We ran r2SCAN+rVV10 shifted to the HSE06 gap on Nb4P2S21 (space group C2) and found that its refractive index at 589 nm (perpendicular to the bc plane) is 2.58, its refractive index at 589 nm (along b) is 2.61 and its refractive index at 589 nm (along c) is 2.86.

We ran r2SCAN shifted to the HSE06 gap on In2SiF6 (space group P63mc) and found that its refractive index at 589 nm (across c) is 1.81 and its refractive index at 589 nm (along c) is 1.80.

We ran r2SCAN+U shifted to the HSE06 gap on CrP2O7 (space group P2_1) and found that its refractive index at 589 nm (at 8° from c) is 2.32, its refractive index at 589 nm (along b) is 2.51 and its refractive index at 589 nm (nearly perpendicular to the bc plane) is 3.38.

We ran r2SCAN shifted to the HSE06 gap on Cs3In3(PO4)4 (space group C2/c) and found that its refractive index at 589 nm (along b) is 1.64, its refractive index at 589 nm (at 27° from c) is 1.65 and its refractive index at 589 nm (at 26° from a) is 1.67.

When C12H8CdN4O2 (space group P2_1/c) is calculated with r2SCAN+rVV10 shifted to the HSE06 gap, the refractive index at 589 nm (at 40° from a) is 1.67, the refractive index at 589 nm (at 37° from c) is 2.00 and the refractive index at 589 nm (along b) is 2.20.

When HoCl2F (space group Immm) is calculated with r2SCAN+rVV10 shifted to the HSE06 gap, the refractive index at 589 nm (along a) is 1.79, the refractive index at 589 nm (along b) is 1.61 and the refractive index at 589 nm (along c) is 1.73.

When Tl3LaNp2S6 (space group C2/m) is calculated with r2SCAN+rVV10 shifted to the HSE06 gap, the refractive index at 589 nm (perpendicular to the ab plane) is 2.77, the refractive index at 589 nm (at 30° from a) is 3.13 and the refractive index at 589 nm (at 30° from b) is 3.36.

When EuGaTeO6 (space group P312) is calculated with r2SCAN shifted to the HSE06 gap, the refractive index at 589 nm (across c) is 1.93 and the refractive index at 589 nm (along c) is 1.94.

We ran r2SCAN shifted to the HSE06 gap on CuPuSnS3 (space group P2_1/m) and found that its refractive index at 589 nm (nearly perpendicular to the ab plane) is 3.00, its refractive index at 589 nm (at 6° from a) is 3.45 and its refractive index at 589 nm (along b) is 3.47.

We ran r2SCAN+U shifted to the HSE06 gap on Ti2VO6 (space group P42/mnm) and found that its refractive index at 589 nm (across c) is 2.55 and its refractive index at 589 nm (along c) is 2.64.

When Ca(SeH)I (space group P6_3mc) is calculated with r2SCAN+rVV10 shifted to the HSE06 gap, the refractive index at 589 nm (across c) is 1.99 and the refractive index at 589 nm (along c) is 1.98.

When C9H10F6O5 (space group P2_1) is calculated with r2SCAN+rVV10 shifted to the HSE06 gap, the refractive index at 589 nm (along b) is 1.48, the refractive index at 589 nm (at 4° from c) is 1.49 and the refractive index at 589 nm (nearly perpendicular to the bc plane) is 1.51.

When MnSe5 (space group P2/m) is calculated with r2SCAN+rVV10 shifted to the HSE06 gap, the refractive index at 589 nm (at 18° from a) is 4.92, the refractive index at 589 nm (along b) is 5.30 and the refractive index at 589 nm (at 17° from c) is 4.86.

We ran r2SCAN shifted to the HSE06 gap on KBi2CuS4 (space group Cmc2_1) and found that its refractive index at 589 nm (along a) is 3.62, its refractive index at 589 nm (along b) is 3.45 and its refractive index at 589 nm (along c) is 3.70.

When ZrTeS2 (space group P2_1/m) is calculated with r2SCAN+rVV10 shifted to the HSE06 gap, the refractive index at 589 nm (along b) is 3.10, the refractive index at 589 nm (nearly perpendicular to the ab plane) is 3.29 and the refractive index at 589 nm (at 4° from a) is 7.31.

We ran r2SCAN+rVV10 shifted to the HSE06 gap on Cs2Cu2Sb2Se5 (space group P-1) and found that its refractive index at 589 nm (nearly perpendicular to the ac plane) is 2.67, its refractive index at 589 nm (along c) is 3.17 and its refractive index at 589 nm (at 4° from a) is 3.57.

When C26H16N8O4 (space group P-1) is calculated with r2SCAN+rVV10 shifted to the HSE06 gap, the refractive index at 589 nm (at 41° from b) is 1.68, the refractive index at 589 nm (at 7° from c) is 3.11 and the refractive index at 589 nm (at 42° from a) is 3.35.

When C8H13CuN5O7 (space group P-1) is calculated with r2SCAN+rVV10 shifted to the HSE06 gap, the refractive index at 589 nm (nearly perpendicular to the bc plane) is 1.49, the refractive index at 589 nm (at 3° from b) is 1.80 and the refractive index at 589 nm (at 5° from c) is 1.84.

When FeTe3O7Br (space group P2_1/c) is calculated with r2SCAN+U shifted to the HSE06 gap, the refractive index at 589 nm (at 23° from a) is 2.12, the refractive index at 589 nm (along b) is 2.22 and the refractive index at 589 nm (at 43° from c) is 2.28.

We ran r2SCAN+rVV10 shifted to the HSE06 gap on C2H4LiNaO5 (space group P-1) and found that its refractive index at 589 nm (at 5° from a) is 1.40, its refractive index at 589 nm (at 44° from b) is 1.51 and its refractive index at 589 nm (at 24° from c) is 1.60.

We ran r2SCAN shifted to the HSE06 gap on Sr2ErGaS5 (space group Cmc2_1) and found that its refractive index at 589 nm (along a) is 2.39, its refractive index at 589 nm (along b) is 2.32 and its refractive index at 589 nm (along c) is 2.37.

When CeZrGe2O8 (space group I-4m2) is calculated with r2SCAN shifted to the HSE06 gap, the refractive index at 589 nm (across c) is 2.06 and the refractive index at 589 nm (along c) is 2.09.

We ran r2SCAN on FeV2Si2 (space group P4/mbm) and found that its refractive index at 589 nm is 2.979, its refractive index at 193 nm is 2.167 and its extinction coefficient at 193 nm is 1.949.

When C10H8N4O3S (space group P2_1) is calculated with r2SCAN+rVV10 shifted to the HSE06 gap, the refractive index at 589 nm (along b) is 1.79, the refractive index at 589 nm (at 47° from a) is 1.80 and the refractive index at 589 nm (at 32° from c) is 1.97.

We ran r2SCAN+U shifted to the HSE06 gap on MgMn2WO6 (space group P2_1/c) and found that its refractive index at 589 nm (at 56° from a) is 2.25, its refractive index at 589 nm (along b) is 2.29 and its refractive index at 589 nm (at 22° from c) is 2.31.

We ran r2SCAN+U shifted to the HSE06 gap on YCoFeO5 (space group P2_1/c) and found that its refractive index at 589 nm (along b) is 2.61, its refractive index at 589 nm (at 3° from a) is 2.78 and its refractive index at 589 nm (nearly perpendicular to the ab plane) is 3.50.

We ran r2SCAN shifted to the HSE06 gap+SOC on K2LaBiS4 (space group P2/m) and found that its refractive index at 589 nm (nearly perpendicular to the ab plane) is 2.54, its refractive index at 589 nm (at 4° from a) is 2.83 and its refractive index at 589 nm (along b) is 2.90.

We ran r2SCAN shifted to the HSE06 gap on Cs2Sb2OF10 (space group P2/c) and found that its refractive index at 589 nm (along b) is 1.48, its refractive index at 589 nm (at 38° from c) is 1.48 and its refractive index at 589 nm (at 48° from a) is 1.50.

We ran r2SCAN shifted to the HSE06 gap on LiCu2BP2O8(OH)2 (space group C2/c) and found that its refractive index at 589 nm (at 3° from a) is 1.64, its refractive index at 589 nm (along b) is 1.70 and its refractive index at 589 nm (nearly perpendicular to the ab plane) is 1.72.

When C7H14Cl2N4O2Zn (space group P-1) is calculated with r2SCAN+rVV10 shifted to the HSE06 gap, the refractive index at 589 nm (at 25° from b) is 1.57, the refractive index at 589 nm (at 43° from a) is 1.70 and the refractive index at 589 nm (at 49° from c) is 1.72.

When Sr3As2 (space group P-3m1) is calculated with r2SCAN+rVV10 shifted to the HSE06 gap, the refractive index at 589 nm (across c) is 3.89 and the refractive index at 589 nm (along c) is 3.27.

When Li4PdIrO6 (space group C2) is calculated with r2SCAN shifted to the HSE06 gap, the refractive index at 589 nm (at 29° from a) is 2.05, the refractive index at 589 nm (nearly perpendicular to the ab plane) is 2.26 and the refractive index at 589 nm (at 29° from b) is 2.84.